Calculated properties

PBEsol gives Mg2Cd2Hg2TeS5 (C2) (+3% uniaxial strain along [010], other dimensions held) a lowest Γ-point phonon frequency excluding acoustic modes (imaginary reported as negative) of 22.69 1/cm. PBEsol predicts that LuNbGe4 (Amm2) (remark: doubtful: it relaxed to a cell whose proportions differ from the given one's by over 8%) has a lowest Γ-point phonon frequency excluding acoustic modes (imaginary reported as negative) of 87.95 1/cm. PBEsol predicts that CdPdAu6 (I4/mmm) has a lowest Γ-point phonon frequency excluding acoustic modes (imaginary reported as negative) of 56.71 1/cm. PET-OMat-S+D3(BJ) (machine-learned potential) predicts that Te4As3PI4 (P3m1) has a lowest Γ-point phonon frequency excluding acoustic modes (imaginary reported as negative) of 50.99 1/cm. HSE06 gives CsRb2As (Fm-3m) a lowest Γ-point phonon frequency excluding acoustic modes (imaginary reported as negative) of 47.57 1/cm. HSE06 predicts that Ag3Tl2BiO6 (C2/m) (+1.6% biaxial strain in the (100) plane) has a lowest Γ-point phonon frequency excluding acoustic modes (imaginary reported as negative) of 28.25 1/cm. PET-OMat-S (machine-learned potential) gives RuAu5 (Cmmm) a lowest Γ-point phonon frequency excluding acoustic modes (imaginary reported as negative) of 67.55 1/cm. r2SCAN predicts that In4GaAs3Sb2 (R3m) (+0.5% biaxial strain in the (11-20) plane) has a lowest Γ-point phonon frequency excluding acoustic modes (imaginary reported as negative) of 27.90 1/cm. GFN1-xTB (tight binding) gives Ga2Al3P2As3 (R3m) a lowest Γ-point phonon frequency excluding acoustic modes (imaginary reported as negative) of 39.98 1/cm. PBEsol predicts that Cd2TiSe2S2 (Fmm2) (on the lattice of Cd2SnSe2S2) has a lowest Γ-point phonon frequency excluding acoustic modes (imaginary reported as negative) of 41.34 1/cm, an orientationally averaged electronic relative permittivity ε_r,∞ of 7.165 and a direction-averaged n(0) of 2.677. HSE06 predicts that hcp Fe (+2.25% shear strain between [0001] and [1-100]) has a lowest Γ-point phonon frequency excluding acoustic modes (imaginary reported as negative) of 252.7 1/cm. PBEsol gives HfPdCuGa (F-43m) a lowest Γ-point phonon frequency excluding acoustic modes (imaginary reported as negative) of 117.3 1/cm, an EPC constant λ of 0.725 and an electron mean free path at room temperature of 3.354 nm. SevenNet-0 (machine-learned potential) predicts that VTi3C2N2 (P4/mmm) has a lowest Γ-point phonon frequency excluding acoustic modes (imaginary reported as negative) of 171.9 1/cm. r2SCAN gives Hf2ZrGa3Al6 (Fmmm) a lowest Γ-point phonon frequency excluding acoustic modes (imaginary reported as negative) of 70.17 1/cm. r2SCAN predicts that Ga2Al3As4Bi (R3m) has a lowest Γ-point phonon frequency excluding acoustic modes (imaginary reported as negative) of 34.67 1/cm, a direction-averaged lattice contribution to the thermal conductivity at room temperature of 18.90 W m⁻¹ K⁻¹, a lattice contribution to the thermal conductivity normal to the c axis at room temperature of 24.22 W m⁻¹ K⁻¹ and a lattice thermal conductivity (κ_xx + κ_yy + κ_zz)/3 at room temperature with one isotope per element of 19.09 W m⁻¹ K⁻¹. PBEsol gives Be4IrAl (F-43m) a lowest Γ-point phonon frequency excluding acoustic modes (imaginary reported as negative) of 255.3 1/cm, a direction-averaged lattice contribution to the thermal conductivity at room temperature of 26.44 W m⁻¹ K⁻¹ and a lattice thermal conductivity (κ_xx + κ_yy + κ_zz)/3 at room temperature with one isotope per element of 26.54 W m⁻¹ K⁻¹. PBEsol gives Pd3SnSe5 (R3) a lowest Γ-point phonon frequency excluding acoustic modes (imaginary reported as negative) of 83.14 1/cm. HSE06 gives SnCdSeTe (P4mm) a lowest Γ-point phonon frequency excluding acoustic modes (imaginary reported as negative) of 31.30 1/cm. PET-OMAD-S (machine-learned potential) gives PdAuZn (I4mm) (+0.75% biaxial strain in the (001) plane) a lowest Γ-point phonon frequency excluding acoustic modes (imaginary reported as negative) of 101.8 1/cm. r2SCAN predicts that MgRhSb (F-43m) has a lowest Γ-point phonon frequency excluding acoustic modes (imaginary reported as negative) of 167.3 1/cm. PBEsol predicts that InGa2AlO6 (R-3) has a lowest Γ-point phonon frequency excluding acoustic modes (imaginary reported as negative) of 112.9 1/cm. r2SCAN gives Al4SiC4 (P63mc) (+1.5% biaxial strain in the (0001) plane, other dimensions held) a lowest Γ-point phonon frequency excluding acoustic modes (imaginary reported as negative) of 84.78 1/cm. HSE06 gives Cs4TeSe (P4/mmm) a lowest Γ-point phonon frequency excluding acoustic modes (imaginary reported as negative) of 34.11 1/cm. PBEsol gives RbCd3ZnPAs2 (Pmm2) a lowest Γ-point phonon frequency excluding acoustic modes (imaginary reported as negative) of -112.7 1/cm.